- rhombohedral rubidium cerium tungsten oxide (Rb2CeW3O12) in #166: r2SCAN shifted to the HSE06 gap refractive index n (λ → ∞) 2.13, electronic dielectric constant 4.53, real refractive index (589 nm) 2.23, birefringence Δn at long wavelengths 0.087, birefringence at a wavelength of 589 nm 0.102, reciprocal dispersive power 15
- monoclinic bismuth copper tin selenide (BiCuSnSe3) in #11: r2SCAN+rVV10 Cu quadrupolar coupling constant CQ (absolute value) 4.77 MHz, highest nuclear quadrupole resonance frequency of copper 2.56 MHz, electric field gradient (EFG) Vzz at tin nuclei 2.94 ×10²¹ V/m², EFG asymmetry parameter η at the Sn site 0.07